Calculated properties

When In6As5N [P31m] is calculated with GFN1-xTB (tight binding), the unit cell volume (Z = 1) is 306.3 Å³. We ran DFT (PBEsol) on In2AlGaO6 [No. 146] and found that its unit cell volume (hexagonal axes) is 319.4 Å³, its number of atoms in the cell is 30 and its volume per atom is 10.65 Å³. We ran hybrid DFT (HSE06) on V2Ru2Co3Pt [No. 69] and found that its unit cell volume is 386.1 Å³, its number of atoms in the cell is 32 and its volume per atom is 12.07 Å³. When Hf5InN6 [C2/m] is calculated with DFT (PBEsol), the unit cell volume is 277.0 Å³ and the number of formula units Z is 2. When cubic Rb2TeI6 is calculated with PET-OMAD-S (machine-learned potential), the unit cell volume (Z = 4) is 1511 Å³. When Cu6AlBi [No. 25] is calculated with DFT (PBE), the unit cell volume is 116.9 Å³ and the number of formula units Z is 1. We ran DFT-LDA on Al2SeS [R3m] and found that its unit cell volume (hexagonal axes) is 268.0 Å³ and its number of atoms in the cell is 12. When IrCu2Ag [No. 123] is calculated with DFT (r2SCAN), the unit cell volume (4 atoms) is 54.68 Å³ and the volume per atom is 13.67 Å³. We ran DFT (PBEsol) on BaTiO3 [No. 87] and found that its unit cell volume (40 atoms) is 602.0 Å³. We ran DFT (r2SCAN) on BaC4O4 [No. 119] and found that its unit cell volume (18 atoms) is 285.1 Å³. We ran PET-OMat-S (machine-learned potential) on HfSnSe4 [I41/a] and found that its unit cell volume (24 atoms) is 600.4 Å³ and its volume per atom is 25.02 Å³. When GaP [No. 205] is calculated with PET-OMAD-S (machine-learned potential), the unit cell volume is 294.5 Å³, the number of formula units Z is 8 and the volume per atom is 18.41 Å³. When Ta2WMoO11 [No. 160] is calculated with rVV10, the unit cell volume (hexagonal axes) is 712.0 Å³ and the number of atoms in the cell is 45. When LaPb2TaO6 [No. 12] is calculated with PET-OMat-S (machine-learned potential), the unit cell volume (20 atoms) is 316.8 Å³. We ran r2SCAN+rVV10 on Na4Fe2OsAs4 [No. 121] and found that its unit cell volume (Z = 2) is 436.9 Å³. We ran r2SCAN+rVV10 on RbEuBr3 [No. 62] and found that its unit cell volume is 735.8 Å³ and its number of atoms in the cell is 20. When In3As2Sb [No. 156] is calculated with DFT (PBE), the unit cell volume is 193.9 Å³ and the number of formula units Z is 1. We ran MACE-MPA-0 (machine-learned potential) on Ag3Zn3Ga2 [P-6m2] and found that its unit cell volume is 133.0 Å³ and its number of atoms in the cell is 8. We ran DFT (PBEsol) on AlHf2Ti [No. 123] and found that its unit cell volume (Z = 1) is 75.35 Å³ and its volume per atom is 18.84 Å³. When TlF3 [No. 62] is calculated with DFT (r2SCAN), the unit cell volume is 200.5 Å³ and the number of formula units Z is 4. We ran HSEsol on V2CrFe [No. 5] and found that its unit cell volume is 90.89 Å³ and its number of formula units Z is 2. When CdZnSeTe [No. 25] is calculated with DFT (r2SCAN), the unit cell volume is 114.5 Å³ and the number of formula units Z is 1. When InGaAlP3 [No. 44] is calculated with DFT (PBEsol), the unit cell volume (Z = 2) is 262.5 Å³ and the volume per atom is 21.87 Å³. When Mg2Rh2Ge [C2/m] is calculated with hybrid DFT (HSE06), the unit cell volume (Z = 2) is 167.3 Å³.